DFT results

| Compound | Symmetry | Theory | net spin moment [μB/atom] |
|---|---|---|---|
| CoPd4Ga5 | P4/mmm | MS-B86bl | 0.1 |